Q: What does DFT (r2SCAN) give for Hf6FeZn5 in Immm?
A: The ρλ figure of merit along the worst transport axis is 35.6 ×10⁻¹⁶ Ω m² and the spin polarization of the current is 25 %.

Q: What does DFT (r2SCAN) give for Sc4Mo2Sn3C3 in C2/c?
A: The ρλ figure of merit along the worst transport axis is 66.5 ×10⁻¹⁶ Ω m².

Task: estimate the DFT (r2SCAN) result for Sc4Pd2CuZn in R-3m.
Answer: ρλ figure of merit along the worst transport axis 12.3 ×10⁻¹⁶ Ω m²

Q: What does DFT (r2SCAN) give for Ga₃Ru₂Sr₂ in C2/m, monoclinic?
A: The ρλ figure of merit along the worst transport axis is 41.3 ×10⁻¹⁶ Ω m².

Q: What does r2SCAN+rVV10 give for IrLa₄S₃ in I4/mmm, tetragonal?
A: The ρλ figure of merit along the worst transport axis is 23.9 ×10⁻¹⁶ Ω m².

Q: What does DFT (r2SCAN) give for Rh₄Si₁₀Y₅ in P4/mbm, tetragonal?
A: The ρλ figure of merit along the worst transport axis is 45.7 ×10⁻¹⁶ Ω m².

Q: What does DFT (r2SCAN) give for CuNb₂Ni₉ in P4/mmm, tetragonal?
A: The ρλ figure of merit along the worst transport axis is 35.7 ×10⁻¹⁶ Ω m² and the spin polarization of the current is -7 %.

Q: What does DFT (r2SCAN) give for Au₅La₂Sn₃ in C2/c, monoclinic?
A: The ρλ figure of merit along the worst transport axis is 23.4 ×10⁻¹⁶ Ω m².